Calculated properties

r2SCAN meta-GGA gives the magnesium tin bromide MgSnBr$_{6}$ (R$\bar{3}$) a formation energy from the elements of -1.16 eV atom⁻¹.

r2SCAN+rVV10 gives Pt$_{5}$SiSb (P4/mmm) a formation energy from the elements of -0.43 eV atom⁻¹.

r2SCAN meta-GGA gives VZnC (C2/m) a formation energy from the elements of -0.33 eV atom⁻¹.

r2SCAN+rVV10 gives SnMgAsP (Cc) a formation energy from the elements of -0.40 eV atom⁻¹.

DFT-LDA predicts that SrLaZn2Si2 (P-3m1) has a formation energy from the elements of -0.58 eV atom⁻¹.

SCAN predicts that B$_{3}$N$_{2}$Sb (P$\bar{4}$m2) (remark: doubtful: it includes the strain energy of another functional's geometry) has a formation energy from the elements of -0.10 eV atom⁻¹.

r2SCAN+rVV10 gives Pb4FeSb6S14 (P21/c) a formation energy from the elements of -0.46 eV atom⁻¹.

r2SCAN meta-GGA gives Ni$_{8}$Si$_{2}$As (Immm) a formation energy from the elements of -0.33 eV atom⁻¹.

r2SCAN+rVV10 gives BaCuCrTe3 (Cmcm) a formation energy from the elements of -0.88 eV atom⁻¹.

Experiment gives CuFe2O4 (phase not stated) a formation enthalpy of -230.69 kcal/mol (single crystal, 298 K). r2SCAN+U predicts that the copper iron oxide CuFe$_{2}$O$_{4}$ (Imma) has a formation energy from the elements of -1.39 eV atom⁻¹.

BEEF-vdW gives YNi2Ga (P63/mmc) a formation energy from the elements of -0.56 eV atom⁻¹.

r2SCAN meta-GGA gives the La-Au-Al compound La$_{3}$Au$_{2}$Al$_{7}$ (R$\bar{3}$m) a formation energy from the elements of -0.64 eV atom⁻¹.